Simulation summary

Q: What does HSE06 give for F on Se's site in ZnGa2Se4 in P-42m (remark: further charges may be stable)?
A: The transition level (1+/1−) above E_v is 1.81 eV and the transition level (1+/1−) below E_c is 0.37 eV.

Task: estimate the HSE06 result for Nb on Al's site in alpha-Al2O3 in R-3c.
Answer: double acceptor level (1−/2−) above E_v 8.07 eV and double acceptor level (1−/2−) below E_c 0.02 eV

Task: estimate the r²SCAN with HSE06 band edges result for a vacant vanadium site in maricite-type AgMgVO4 (remark: further charges may be stable).
Answer: acceptor level (0/1−) above E_v 1.29 eV, acceptor level (0/1−) below E_c 2.53 eV, double acceptor level (1−/2−) above E_v 1.83 eV, double acceptor level (1−/2−) below E_c 1.99 eV, transition level (2−/4−) above E_v 2.45 eV and transition level (2−/4−) below E_c 1.37 eV

Task: estimate the HSE06 result for an indium substitutional on zirconium in baddeleyite (zirconia) (remark: the host may rearrange around In_Zr(+1)).
Answer: donor level (1+/0) above E_v 0.41 eV and donor level (1+/0) below E_c 4.79 eV

Task: estimate the HSE06 result for a fluorine substitutional on oxygen in high-temperature monoclinic bismuth phosphate (site multiplicity 2, Wyckoff letter e, coordinates 0.37 0.25 0.6).
Answer: transition level (1+/1−) above E_v 4.03 eV and transition level (1+/1−) below E_c 1.26 eV

Q: What does r²SCAN with HSE06 band edges give for a vacant silver site in ε-silver vanadium oxide in C2/m (remark: further charges may be stable)?
A: The acceptor level (0/1−) above E_v is 0.54 eV and the acceptor level (0/1−) below E_c is 1.35 eV.

Q: What does DD-RSH-CAM give for a tin substitutional on bismuth in AcBi3S6 in P2_1/m (site multiplicity 2, Wyckoff letter e, coordinates 0.06 0.25 0.16) (remark: further charges may be stable)?
A: The transition level (1+/1−) above E_v is 1.16 eV and the transition level (1+/1−) below E_c is 0.94 eV.

Q: What does r²SCAN with HSE06 band edges give for a lithium substitutional on strontium in scheelite strontium tungstate in I4_1/a?
A: The acceptor level (0/1−) above E_v is 1.12 eV and the acceptor level (0/1−) below E_c is 4.92 eV.

Task: estimate the r²SCAN+rVV10 with HSE06 band edges result for Sn on In's site in CuAu-I ordered InGaAs2 in P-4m2.
Answer: donor level (1+/0) above E_v 0.70 eV and donor level (1+/0) below E_c 0.00 eV

Q: What does r²SCAN with HSE06 band edges give for an aluminum substitutional on zinc in Zn3BeSe4 in P-43m (remark: further charges may be stable)?
A: The transition level (1+/1−) above E_v is 2.95 eV and the transition level (1+/1−) below E_c is 0.04 eV.

Task: estimate the r²SCAN with HSE06 band edges result for S vacancy in Mg2HgCdS4 in I-42m (remark: further charges may be stable).
Answer: transition level (2+/0) above E_v 1.23 eV and transition level (2+/0) below E_c 1.36 eV

Q: What does r²SCAN with HSE06 band edges give for a hydrogen interstitial in CaSc2O4 (calcium scandate) in Cmcm?
A: The transition level (1+/1−) above E_v is 4.13 eV and the transition level (1+/1−) below E_c is 0.36 eV.

Task: estimate the r²SCAN with HSE06 band edges result for a vacant oxygen site in HoTaO4 (holmium tantalate) in C2/c (Wyckoff site 8f, x = 0.24, y = 0.47, z = 0.21) (remark: 4f levels left out).
Answer: double acceptor level (1−/2−) above E_v 5.61 eV and double acceptor level (1−/2−) below E_c 0.11 eV

Q: What does HSE06 give for a vacant tellurium site in Ba3SnTeS4 in Cmcm (remark: further charges may be stable)?
A: The transition level (2+/0) above E_v is 0.91 eV and the transition level (2+/0) below E_c is 1.85 eV.

Task: estimate the r²SCAN with HSE06 band edges result for a vacant oxygen site in NdB3O6 (neodymium metaborate) in C2/c (Wyckoff site 8f, x = 0.11, y = 0.11, z = 0.71) (remark: 4f levels left out).
Answer: transition level (2+/0) above E_v 3.75 eV, transition level (2+/0) below E_c 3.63 eV, acceptor level (0/1−) above E_v 6.12 eV, acceptor level (0/1−) below E_c 1.26 eV, double acceptor level (1−/2−) above E_v 6.27 eV and double acceptor level (1−/2−) below E_c 1.11 eV

Task: estimate the HSE06 result for a sulfur substitutional on fluorine in BaSr2F6 in I4/mmm (4d position, fractional coordinates 0, 0.5, 0.25) (remark: further charges may be stable).
Answer: transition level (3+/1+) above E_v 2.27 eV, transition level (3+/1+) below E_c 6.39 eV, donor level (1+/0) above E_v 3.77 eV, donor level (1+/0) below E_c 4.89 eV, acceptor level (0/1−) above E_v 4.78 eV and acceptor level (0/1−) below E_c 3.88 eV

Task: estimate the r²SCAN with HSE06 band edges result for a hydrogen interstitial in CuAlTeSe in Cc (remark: further charges may be stable).
Answer: transition level (1+/1−) above E_v 0.71 eV and transition level (1+/1−) below E_c 1.45 eV

Task: estimate the HSE06 result for a vacant phosphorus site in Zn2Ge2AsP3 in C2 (site multiplicity 2, Wyckoff letter b, coordinates 0, 0.76, 0.5).
Answer: donor level (1+/0) above E_v 0.46 eV, donor level (1+/0) below E_c 1.34 eV, acceptor level (0/1−) above E_v 0.71 eV and acceptor level (0/1−) below E_c 1.09 eV

Q: What does HSE06 give for a vacant nitrogen site in NaLiB2N2H10 in P-1 (Wyckoff position 2i (0.11, 0.76, 0.14))?
A: The transition level (1+/1−) above E_v is 3.55 eV and the transition level (1+/1−) below E_c is 2.02 eV.

Q: What does HSE06 give for gold on a lattice site next to a chromium interstitial in diamond cubic silicon?
A: The donor level (1+/0) above E_v is 0.24 eV, the donor level (1+/0) below E_c is 0.90 eV, the acceptor level (0/1−) above E_v is 1.02 eV and the acceptor level (0/1−) below E_c is 0.12 eV.

Q: What does PBE0 give for a tantalum substitutional on hafnium next to a hydrogen interstitial in polar orthorhombic hafnium oxide in Pca2_1 (remark: some electrons of Ta_Hf–H_i(-5) may be the host's own; some electrons of Ta_Hf–H_i(-6) may be the host's own; Ta_Hf–H_i(-6) may not be converged)?
A: The transition level (5−/6−) above E_v is 6.12 eV.

Q: What does r²SCAN with HSE06 band edges give for a lithium substitutional on calcium in CaZnO2 in Pna2_1 (remark: further charges may be stable)?
A: The acceptor level (0/1−) above E_v is 0.99 eV and the acceptor level (0/1−) below E_c is 2.85 eV.

Q: What does HSE06 give for a calcium substitutional on aluminum next to a vacant aluminum site in wurtzite aluminum nitride (remark: Ca_Al–v_Al can rearrange into a lower defect)?
A: The triple acceptor level (2−/3−) above E_v is 2.67 eV and the triple acceptor level (2−/3−) below E_c is 2.93 eV.

Q: What does HSE06 give for a silicon substitutional on arsenic in KAsF6 (potassium hexafluoroarsenate) in R-3m (remark: further charges may be stable)?
A: The acceptor level (0/1−) above E_v is 2.15 eV and the acceptor level (0/1−) below E_c is 5.81 eV.

Task: estimate the r²SCAN+rVV10 with HSE06 band edges result for Nd on Ca's site in Ca5MgTe6 in C2/m (site 4g at 0 0.33 0) (remark: 4f levels left out).
Answer: donor level (1+/0) above E_v 2.16 eV and donor level (1+/0) below E_c 0.21 eV

Task: estimate the r²SCAN result for Ti on Si's site in amorphous Si3N4 (mean over sites) (remark: the same calculation in HSE06 failed its lab check in oxides; a learned potential made the glass).
Answer: donor level (1+/0) above E_v -0.22 eV, acceptor level (0/1−) above E_v 2.47 eV, double acceptor level (1−/2−) above E_v 2.47 eV and transition level (0/2−) above E_v 2.47 eV

Q: What does r²SCAN+rVV10 with HSE06 band edges give for a vacant bismuth site in Sr4Bi2O in I4/mmm (remark: By its imaginary polar vibration the perfect crystal would distort at 0 K, and these numbers are for the undistorted form)?
A: The double donor level (2+/1+) above E_v is 0.48 eV, the double donor level (2+/1+) below E_c is 0.94 eV, the donor level (1+/0) above E_v is 1.42 eV and the donor level (1+/0) below E_c is 0.00 eV.

Q: What does r²SCAN+rVV10 with HSE06 band edges give for a vacant indium site in Ag2In2SeS3 in C2 (remark: further charges may be stable)?
A: The double donor level (2+/1+) above E_v is 0.05 eV and the double donor level (2+/1+) below E_c is 1.29 eV.

Task: estimate the HSE06 result for a potassium substitutional on barium in BaAl(BO3)F2 (BABF) in P-62c (remark: further charges may be stable).
Answer: acceptor level (0/1−) above E_v 0.72 eV and acceptor level (0/1−) below E_c 7.58 eV

Q: What does HSE06 give for a nitrogen substitutional on sulfur in ZnAlAsS in R3m?
A: The acceptor level (0/1−) above E_v is 0.08 eV and the acceptor level (0/1−) below E_c is 2.19 eV.

Task: estimate the DD-RSH-CAM result for Ag vacancy in AgMgGaSe3 in Cm (remark: further charges may be stable).
Answer: donor level (1+/0) above E_v 0.20 eV, donor level (1+/0) below E_c 1.66 eV, acceptor level (0/1−) above E_v 0.37 eV and acceptor level (0/1−) below E_c 1.49 eV

Task: estimate the r²SCAN result for a copper substitutional on zinc next to a gallium substitutional on zinc in zincite (zinc oxide).
Answer: donor level (1+/0) above E_v 1.20 eV